DFT results

r²SCAN, static, by perturbation theory run on Tl4GeS4 in Cc finished: maximum co-polarised NLO coefficient d in the static limit = 25.03 pm/V, static powder d_eff = 12.78 pm/V